DFT results

Pd5SnGe2 (I4/mcm) was studied in r²SCAN, where its magnetic moment equals 0.00 μB/formula unit.